DFT results

Cs₂K₄Zn₂O₅ (C2/m, No. 12) by r2SCAN -> conduction-band effective mass 0.45 mₑ
CsAgPdSe₂ (Imm2, No. 44) by HSE06 -> conduction-band effective mass 0.31 mₑ
CsK₂PdF₅ (P4/mbm, No. 127) by r2SCAN -> conduction-band effective mass 23.00 mₑ
K₂NaTa₃O₉ (P3̄m1, No. 164) by r2SCAN -> conduction-band effective mass 0.42 mₑ